## monoclinic Ca5SrP3At3 (space group Cm)
GGA-PBEsol results
unit cell volume: 732.2 Å³
number of formula units Z: 2

## cubic ZnLiSb
HSE results
volume of the unit cell: 246.8 Å³
number of formula units Z: 4

## hexagonal Li2CO3 (space group P6_3/mmc)
HSE results
volume of the unit cell: 114.6 Å³
number of formula units Z: 2

## rhombohedral Cd2BaLi2Ge2 (space group R-3m)
r²SCAN results
conventional cell volume (hexagonal axes): 480.0 Å³
number of formula units Z: 3

## orthorhombic Zr4YbSr23O32 (space group Cmmm)
r²SCAN results
unit cell volume (Z = 2): 2074 Å³

## monoclinic PaTbSr2O6 (space group P2_1/c)
r²SCAN results
volume of the conventional unit cell: 313.2 Å³
number of formula units Z: 2

## BeCd3Te4 (space group I-42m)
r²SCAN results
volume of the unit cell: 505.4 Å³
number of formula units Z: 2
volume per atom: 31.59 Å³

## rhombohedral TlHgAs3O6 (space group R3)
r2SCAN+rVV10 results
unit cell volume (hexagonal axes): 625.3 Å³
number of formula units Z: 3

## orthorhombic AlBa2SbS5 (space group Pnma)
r2SCAN+rVV10 results
unit cell volume (36 atoms): 967.7 Å³

## orthorhombic NbTaO5 (space group Cmmm)
GGA-PBEsol results
cell volume (Z = 4): 526.8 Å³

## rhombohedral ZrSi2N4 (space group R3m)
GFN1-xTB (tight binding) results
remark: doubtful: it relaxed to a cell whose proportions differ from the given one's by over 8%
cell volume (hexagonal axes): 428.8 Å³
number of formula units Z: 6

## orthorhombic MgGeN2
r2SCAN+rVV10 results
unit cell volume (Z = 4): 186.7 Å³

## Ba3OTe2 (space group P-3m1)
HSE results
unit cell volume (Z = 1): 207.9 Å³

## cubic NiSc (space group Pm-3m)
PET-OMat (a learned potential that was trained on PBE), at its own relaxed structure and not DFT's results
cell volume V (Z = 1): 31.68 Å³

## Pb3Zn3V2TeO14 (space group P321)
r2SCAN+rVV10 results
unit cell volume (Z = 1): 328.7 Å³

## rhombohedral Al4Ta (space group R-3m)
AM05 results
volume of the unit cell (hexagonal axes): 247.9 Å³
number of atoms in the cell: 15